MACE-MPA-0 (machine-learned potential) gives Hf$_{2}$WTiSi$_{4}$ [Pmm2] (remark: doubtful: it relaxed to a cell whose proportions differ from the given one's by over 8%) a unit cell volume of 132.1 Å³, a number of formula units Z of 1 and a volume per atom of 16.52 Å³.
r²SCAN gives BaIn$_{2}$O$_{4}$ [P2$_{1}$/m] a volume of the conventional unit cell of 230.0 Å³ and a number of atoms in the cell of 14.
r²SCAN gives NaCuTe [P4/nmm] a unit cell volume of 135.2 Å³ and a number of formula units Z of 2.
MACE-MPA-0 (machine-learned potential) gives ZrTaC$_{2}$ [R-3m] a volume of the unit cell (hexagonal axes) of 144.2 Å³, a number of formula units Z of 3 and a volume per atom of 12.01 Å³.
r²SCAN gives Ti$_{2}$VC$_{3}$ [Immm] a unit cell volume of 116.2 Å³, a number of formula units Z of 2 and a volume per atom of 9.680 Å³.
HSE gives CdTiO$_{3}$ (cadmium titanate) [Pnma] a volume of the unit cell (Z = 4) of 218.0 Å³.
SevenNet-l3i5 (machine-learned potential) gives ScB$_{4}$N$_{5}$ [I-4] a unit cell volume of 140.8 Å³, a number of formula units Z of 2 and a volume per atom of 7.040 Å³.
PBEsol+D3 gives LiCdSeI [R3m] a unit cell volume (hexagonal axes, Z = 3) of 340.5 Å³.
GGA-PBEsol predicts that Zn$_{2}$SiO$_{4}$ (zinc silicate) [Fd-3m] has a unit cell volume of 543.6 Å³ and a number of atoms in the cell of 56.
optB88-vdW gives Cu$_{2}$O (copper(I) oxide) [Pn-3m] a unit cell volume (6 atoms) of 79.44 Å³.
r²SCAN gives K$_{4}$AgAu$_{3}$C$_{8}$ [Fmmm] a cell volume V of 1576 Å³, a number of atoms in the cell of 64 and a volume per atom of 24.63 Å³.
HSE predicts that Mg$_{2}$Y$_{2}$LuIn [P-3m1] has a volume of the unit cell (Z = 1) of 158.7 Å³ and a volume per atom of 26.45 Å³.
r²SCAN predicts that Eu3MnAlS7 [P63] has a volume of the unit cell of 541.0 Å³ and a number of atoms in the cell of 24.
MACE-MPA-0 (machine-learned potential) predicts that MgMn$_{4}$Se$_{2}$Te$_{3}$ [I-4m2] has a cell volume (20 atoms) of 611.9 Å³.
r²SCAN gives Ru$_{4}$NiPdAl$_{4}$ [Amm2] a cell volume V (Z = 2) of 265.3 Å³.
r²SCAN gives Rh$_{3}$IrGe$_{4}$ [Pm] a unit cell volume of 121.8 Å³ and a number of formula units Z of 1.
r²SCAN predicts that Ag$_{2}$Se (silver selenide) [C2/c] has a unit cell volume of 491.5 Å³ and a number of formula units Z of 8.
r²SCAN predicts that FrCs$_{2}$AgAt$_{4}$ [Cm] has a volume of the conventional unit cell (16 atoms) of 828.6 Å³.
r²SCAN predicts that wurtzite indium bismuthide has a unit cell volume of 154.4 Å³ and a number of atoms in the cell of 4.
r2SCAN+rVV10 gives MoCl2F [C2/m] a cell volume of 323.7 Å³ and a number of formula units Z of 4.
GGA-PBE gives Ca$_{2}$PF [R-3m] a conventional cell volume (hexagonal axes, 12 atoms) of 257.9 Å³ and a volume per atom of 21.49 Å³.
r²SCAN predicts that LaAuPb$_{2}$ [P4/nmm] has a unit cell volume (Z = 2) of 223.0 Å³.
GGA-PBEsol gives NaLiTaNbO$_{6}$ [R3] a unit cell volume (hexagonal axes) of 339.4 Å³ and a number of formula units Z of 3.
LDA gives tetragonal tungsten disilicide [I4/mmm] a unit cell volume of 79.46 Å³ and a number of formula units Z of 2.